First-principles data

## ZrTiGeSi3 (C2)
GGA-PBEsol results
volume of the conventional unit cell: 185.7 Å³
number of formula units Z: 2
volume per atom: 15.47 Å³

## Pt2CuAl (Cmmm)
GGA-PBEsol results
conventional cell volume (Z = 2): 109.3 Å³